First-principles data

| Formula | Space group | System | Theory | δ(Np) relative to NpAl₂ [mm/s] |
|---|---|---|---|---|
| monoclinic VNp₂Tl₃Se₆ | C2/m | 237Np Mössbauer spectroscopy | r²SCAN+rVV10 | 13 |